Calculated properties

With SevenNet-0 (machine-learned potential), we obtain for Ca2CoTeO6 [P21/c] a conventional cell volume (Z = 2) of 243.3 Å³.
With rev-vdW-DF2, we obtain for tetragonal ordered Si0.5Ge0.5O2 [P-4m2] a unit-cell volume of 67.37 Å³, a number of atoms in the cell of 6 and a volume per atom of 11.23 Å³.
Calculations on tetragonal Cu1 Fe2 Zr3 [P4/mmm] with r²SCAN yield a volume of the unit cell (Z = 1) of 97.41 Å³ and a volume per atom of 16.23 Å³.
Calculations on NaAuS2 [C2/m] with PET-OMAD-S (machine-learned potential) yield a unit cell volume of 177.8 Å³ and a number of formula units Z of 2.
With LDA, we obtain for orthorhombic Ga1 In1 S2 Se1 [Cmc21] a cell volume V (20 atoms) of 449.7 Å³.
With r2SCAN+rVV10, we obtain for trigonal Al1 Ni2 [P-3m1] a volume of the conventional unit cell (6 atoms) of 66.76 Å³.
With r²SCAN, we obtain for cubic Al1 K1 Zn12 [Fm-3c] a conventional cell volume (112 atoms) of 1812 Å³.
With GGA-PBEsol, we obtain for monoclinic Fe1 Ir5 [Cm] a conventional cell volume (Z = 2) of 163.9 Å³.
With r²SCAN, we obtain for orthorhombic Ga3 In12 Sn1 [Pmmm] a volume of the unit cell (Z = 1) of 398.2 Å³ and a volume per atom of 24.89 Å³.
With GGA-PBEsol, we obtain for δ-WN [P-6m2] a volume of the conventional unit cell (2 atoms) of 20.20 Å³.
Calculations on CoCuAl2 [P4/mmm] with PET-OMat-S (machine-learned potential) yield a volume of the unit cell (Z = 1) of 49.76 Å³.
Calculations on orthorhombic Cs3 S4 Ta1 [Pnma] with HSE yield a unit cell volume of 1197 Å³ and a number of atoms in the cell of 32.
Calculations on rhombohedral Au4 Bi1 P10 [R3m] with r²SCAN yield a cell volume (hexagonal axes, 45 atoms) of 920.7 Å³.
Calculations on Mg3ZnO4 [Pm-3m] with GGA-PBEsol yield a cell volume V of 75.58 Å³ and a number of formula units Z of 1.
With r²SCAN, we obtain for rhombohedral As2 Cs2 Mo1 [R-3] a cell volume V (hexagonal axes, Z = 9) of 1540 Å³ and a volume per atom of 34.22 Å³.
With r²SCAN, we obtain for trigonal Cr1 Rb1 Se2 [P-3m1] a cell volume V (4 atoms) of 99.98 Å³.
Calculations on orthorhombic Cl4 Li2 Mg1 [Cmmm] with LDA yield a cell volume (14 atoms) of 253.1 Å³.
With WC, we obtain for tetragonal tungsten silicide a unit cell volume (6 atoms) of 81.18 Å³.
Calculations on perovskite potassium zinc trifluoride with LDA yield a cell volume V of 63.12 Å³ and a number of formula units Z of 1.
With GGA-PBEsol, we obtain for tetragonal Hf5 Te4 [I4/m] a cell volume (Z = 2) of 419.9 Å³.
With r2SCAN+rVV10, we obtain for tetragonal Br8 Cu2 Zn3 [P-4] a volume of the unit cell (Z = 1) of 349.3 Å³.
Calculations on monoclinic As4 Cd6 K3 P2 Rb3 [C2/m] with GGA-PBEsol yield a volume of the conventional unit cell (36 atoms) of 1065 Å³.
With r²SCAN, we obtain for tetragonal Mo1 Nb4 Si1 Sn2 [I4/mcm] a unit cell volume of 567.7 Å³ and a number of formula units Z of 4.
Calculations on tetragonal As1 Au5 Ba2 Sb2 [P-4m2] with r²SCAN yield a volume of the unit cell of 261.9 Å³ and a number of atoms in the cell of 10.
With GGA-PBE, we obtain for trigonal Bi2 Ca1 Mg2 [P-3m1] a cell volume V of 153.3 Å³ and a number of formula units Z of 1.
With rVV10, we obtain for monoclinic S3 Se1 Ti1 V1 [Cm] a unit cell volume (12 atoms) of 234.3 Å³.
Calculations on trigonal Ge1 Ta1 V1 [P3m1] with PET-MAD-S 1.6 (machine-learned potential) yield a cell volume V of 48.45 Å³ and a number of formula units Z of 1.
With r²SCAN, we obtain for tetragonal Mn1 Mo1 Nb4 [P4/mmm] a cell volume V of 98.16 Å³, a number of atoms in the cell of 6 and a volume per atom of 16.36 Å³.
With r²SCAN, we obtain for orthorhombic ordered W0.75Mo0.25 [Cmcm] a volume of the unit cell of 253.4 Å³ and a number of atoms in the cell of 16.
With GGA-PBEsol, we obtain for cubic Mg2 Pd1 Sb1 [Fm-3m] a conventional cell volume (16 atoms) of 305.6 Å³ and a volume per atom of 19.10 Å³.
With r2SCAN+rVV10, we obtain for orthorhombic Ge1 In2 N4 Zn1 [Pmn21] a unit-cell volume (16 atoms) of 212.2 Å³ and a volume per atom of 13.26 Å³.
Calculations on monoclinic Bi4 Ge1 Sn1 Te8 [Cm] with rev-vdW-DF2 yield a cell volume of 936.3 Å³ and a number of formula units Z of 2.